Ba2La4FeCo (R3m), superlattice with a 2 + 2 repeat
functional: PBEsol
formation energy: 0.06 eV per atom

Cu(AsF6)F (Imma)
functional: r2SCAN and HSE06
highest polar longitudinal frequency: 792 cm-1

RbBTiO4 (F-43m)
functional: HSE06
calculated smallest direct gap: 5.930 eV

YTaFe2 (P4/mmm)
functional: r2SCAN + spin-orbit coupling
spin magnetisation: 0.60 T

K2N3Br (P4/mbm)
functional: PET-OMat-S (machine-learned potential)
elastic constant C44: 2.94 GPa
Poisson's ratio (Hill average): 0.254
longitudinal speed of sound in a polycrystal: 3.573 km/s
transverse speed of sound in a polycrystal: 2.053 km/s
elastic Debye temperature: 239.5 K

β-tantalum oxynitride (P2_1/c), (0 0 1) face, outermost layer N, subsurface O, from the bulk band edges
functional: HSE06
surface ionization energy: 7.88 eV

Ni3C (R-3c)
functional: r²SCAN
reflectance (450 nm): 43 %
reflectance (550 nm): 48 %
reflectance (633 nm): 54 %
reflectance (650 nm): 56 %

Ga2Al2PAs3 (R3m)
functional: r²SCAN
calculated smallest direct gap: 1.587 eV

SrPdCuSb2 (P4/nmm)
functional: r²SCAN
interband ε2 (0.5 eV): 90
interband ε2 (0.75 eV): 55
interband ε2 (1 eV): 29
interband ε2 (1.25 eV): 14
interband ε2 (1.5 eV): 8.0
interband ε2 (2 eV): 6.4

AgCuAl3 (P-3m1)
functional: r²SCAN
density of states within about 0.4 eV of the Fermi level: 0.258 states/eV per atom

Ag2FeGeS4 (Pmn21)
functional: r²SCAN
largest atomic moment: 3.25 μB
magnetisation: 0.00 T
lead of parallel spins over the best other order: -5 meV per magnetic atom

Tb3CuSnSe7 (P6_3)
functional: r²SCAN
distance to the next valence band: 0.00 eV